Formula; Space group; Theory; Result
Sc3Ni2Cu; P-3m1; PBEsol; "cell volume 187.7 Å³; number of atoms in the cell 12; volume per atom 15.64 Å³"
WPd3; I4/mmm; HISS; unit cell volume (Z = 2) 116.2 Å³
PtCu5; P2/m; PBE; volume of the unit cell (6 atoms) 76.36 Å³
Ba3FeO5; I422; r²SCAN; "cell volume 625.7 Å³; number of atoms in the cell 36"
BeCN2; I-42d; PBE0-1/3; unit cell volume (Z = 8) 300.1 Å³
Co4V2Si3Ge; Amm2; r²SCAN; "unit-cell volume 257.2 Å³; number of formula units Z 2"
La2OSe2; P21/c; PBEsol; "unit cell volume 476.8 Å³; number of formula units Z 4"
BaSrMgP2; Cm; vdW-DF3-opt2; unit cell volume (20 atoms) 566.8 Å³
CaPb2; I41/amd; r²SCAN; "volume of the unit cell 715.0 Å³; number of formula units Z 8"
Ti2AgPtGa2; P-6m2; r2SCAN+SOC; "conventional cell volume 93.94 Å³; number of atoms in the cell 6"
famatinite InGa3As4; -; PBE0; "volume of the unit cell 386.6 Å³; number of formula units Z 2"
Sn; Pm-3n; PET-OMat-S (machine-learned potential); "cell volume V 225.7 Å³; number of atoms in the cell 8"
WIr3Si4; C2/m; r²SCAN; "cell volume V 2274 Å³; number of formula units Z 20"
La6Au2PN; P21/c; r2SCAN+rVV10; "volume of the unit cell 560.6 Å³; number of atoms in the cell 20; volume per atom 28.03 Å³"
MgCdZn2Te4; Amm2; MACE-MPA-0 (machine-learned potential); "cell volume 523.0 Å³; number of atoms in the cell 16; volume per atom 32.69 Å³"
Cs2SnGeCl6; P4/m; PBEsol; unit cell volume (10 atoms) 309.8 Å³
YTl2InCl6; R3; PET-OMat-S (machine-learned potential); "unit-cell volume (hexagonal axes) 1060 Å³; number of atoms in the cell 30"
Ge2HS4Cl; P1; r2SCAN+D4; "cell volume (Z = 1) 183.5 Å³; volume per atom 22.94 Å³"
Mg3GaSn4; Pmmm; PBEsol; "unit cell volume 183.6 Å³; number of formula units Z 1"
CsRb2Cl3; P-3m1; PET-OMAD-S (machine-learned potential); "cell volume V 185.4 Å³; number of formula units Z 1"
Sr4Sb2S; I4/mmm; PET-MAD-S 1.6 (machine-learned potential); "volume of the unit cell 516.8 Å³; number of atoms in the cell 14; volume per atom 36.92 Å³"
Sr2SnS3F2; Pnma; r2SCAN0; conventional cell volume (32 atoms) 667.5 Å³
La2NiGa2; C2/m; r²SCAN; "cell volume V 480.0 Å³; number of atoms in the cell 20"
altaite (PbTe); -; PBE; "cell volume V 285.0 Å³; number of formula units Z 4"
Pd2B; P63/mmc; r2SCAN-L; volume of the unit cell (6 atoms) 76.22 Å³
Ba2ZrS4; I4/mmm; MS2; unit-cell volume (14 atoms) 389.9 Å³
YPdAs; Pnma; r2SCAN+D3(BJ)-ATM; "conventional cell volume 228.1 Å³; number of formula units Z 4"
GaAl6As5Sb2; R3m; PET-OMat-S (machine-learned potential); unit cell volume (hexagonal axes, Z = 3) 1068 Å³
LaFe4Al8; P1; r²SCAN; "unit cell volume (Z = 2) 400.7 Å³; volume per atom 15.41 Å³"
Y4Cu4O4SSe3; P4mm; PET-OMAD-S (machine-learned potential); "conventional cell volume (Z = 1) 248.3 Å³; volume per atom 15.52 Å³"
BaScPt3; P-3m1; r2SCAN+rVV10; unit cell volume (Z = 2) 210.6 Å³
SrAg2S2; P-3m1; AM05; "conventional cell volume 107.3 Å³; number of atoms in the cell 5"